| crystal | space group | theory | X-ray linear dichroism (XLD) at the phosphorus K edge [Mb] | BSE depth of the lowest-energy P K-edge XAS peak below the CBM [eV] |
|---|---|---|---|---|
| Cu3PS4 | Pmn21 | BSE on r2SCAN | 0.11 | 0.4 |